{"formula": "SrMoF6", "sg": "P312", "case": "+1.6% biaxial strain in the (11-20) plane, other dimensions held", "xc": "DFT-r2SCAN", "remark": "doubtful: the cells may differ in a second way, such as a distortion that only some of them made, so their differences needn't come from the stated change", "lowest ω_opt(Γ) (< 0 if imaginary) [cm-1]": 49.81}
{"formula": "Ba3FeO4", "sg": "R-3c", "xc": "r2SCAN+U and HSE06", "ε(0)": 23.2}